First-principles data

r2SCAN gives Sc6MgIr5 in Immm an absorption cross section per particle volume (C_abs/V) for a small sphere immersed in water, 400 to 700 nm of 20 μm²/μm³ and an absorption cross section per particle volume (C_abs/V) for a small sphere immersed in water, 700 to 1350 nm of 3.9 μm²/μm³.

PET-OMAD-S+D3(BJ) (machine-learned potential) gives CS2 in #64 (remark: doubtful: it relaxed to a cell whose proportions differ from the given one's by over 8%) a lowest zone-center optical phonon frequency (negative if imaginary) of 43.24 cm-1.

r2SCAN + SOC gives TlSc(SO4)2 in #12 a valence-band spin splitting of 0.00 meV, a VB spin-splitting coefficient α of 0.00 eV Å, a spin splitting of the conduction band of 0.00 meV and a k-linear conduction-band spin-splitting coefficient of 0.00 eV Å.

r2SCAN shifted to the HSE06 gap predicts that Sr3Th3UN8 in R-3m has a calculated offset of the absorption onset above the band gap of 0.32 eV, a direct optical absorption onset E_onset at 10 μm⁻¹ of 3.07 eV, an α_direct at λ = 589 nm of 0.00 per μm and a theoretical maximum power conversion efficiency of a 0.5 μm thick solar cell from direct absorption of 10.8 %.